Simulation summary

We ran PBE on hexagonal indium nitride and found that its unit cell volume (4 atoms) is 65.13 Å³ and its volume per atom is 16.28 Å³.
When Cs₂AgCuO₂ in C2/m is calculated with MACE-MPA-0 (machine-learned potential), the unit cell volume is 347.1 Å³, the number of formula units Z is 2 and the volume per atom is 28.93 Å³.
When KHg₂GaTe₄ in I4̄2m is calculated with r2SCAN, the unit cell volume is 568.7 Å³ and the number of atoms in the cell is 16.
We ran PBE on Cu₂ScGaO₄ in P3̄m1 and found that its unit cell volume is 98.41 Å³ and its number of atoms in the cell is 8.
When SrP₂S₆ in C2/c is calculated with r2SCAN+rVV10, the unit cell volume (36 atoms) is 879.8 Å³.
We ran HSE06 on Ba3Zn2Sb4 in C2/m and found that its unit cell volume (Z = 2) is 604.6 Å³.
When Ba₄Rh₂AgAuN₂ in I4/mmm is calculated with PET-OMat-S (machine-learned potential), the unit cell volume is 517.8 Å³, the number of formula units Z is 2 and the volume per atom is 25.89 Å³.
When CrMo2Ru6Si3 in Immm is calculated with SevenNet-0 (machine-learned potential), the unit cell volume (Z = 2) is 327.0 Å³ and the volume per atom is 13.62 Å³.
We ran LDA on ScSbO₄ in Cmmm and found that its unit cell volume is 140.7 Å³ and its number of atoms in the cell is 12.
When AuCu3-type USn₃ is calculated with r2SCAN, the unit cell volume (Z = 1) is 102.0 Å³.
When WMo₂S₆ in P6̄m2 is calculated with r2SCAN+D3(BJ), the unit cell volume is 165.9 Å³ and the number of atoms in the cell is 9.
We ran PBE on YAlN₂ in P3m1 and found that its unit cell volume (Z = 3) is 173.0 Å³.
We ran r2SCAN on CdHg₃SeTe₃ in Amm2 and found that its unit cell volume (16 atoms) is 542.1 Å³.
We ran PBEsol on IrIn2 in I4/mcm and found that its unit cell volume is 235.7 Å³ and its number of formula units Z is 4.
We ran r2SCAN on thorium(IV) nitride in R3̄m and found that its unit cell volume (hexagonal axes, 21 atoms) is 357.0 Å³.
We ran SevenNet-0 (machine-learned potential) on MnCo₄Ni in P2/m and found that its unit cell volume (6 atoms) is 65.85 Å³.
We ran r2SCAN+D3(BJ) on tetragonal CHN in I4mm and found that its unit cell volume is 74.96 Å³ and its number of atoms in the cell is 6.
When ZrSbH in P-6m2 is calculated with r2SCAN, the unit cell volume is 49.17 Å³ and the number of atoms in the cell is 3.
We ran r2SCAN on L10 MnGa and found that its unit cell volume is 28.24 Å³ and its number of formula units Z is 1.
When Rb₈Ba₆Lu₆SnTe₇O₄₂ in R3̄ is calculated with r2SCAN, the unit cell volume (hexagonal axes) is 2980 Å³ and the number of formula units Z is 3.
We ran PBEsol+D3(BJ) on CaO2 in Immm and found that its unit cell volume (Z = 2) is 73.18 Å³.
When Cs2PoI6 in I4/m is calculated with optB88-vdW, the unit cell volume (18 atoms) is 827.9 Å³.
When Al₅P₃As₂ in R3m is calculated with HSE06, the unit cell volume (hexagonal axes, 30 atoms) is 643.6 Å³.
We ran PET-OMat-S+D3(BJ) (machine-learned potential) on AlGaSe₂ in Cm and found that its unit cell volume is 590.1 Å³ and its number of formula units Z is 6.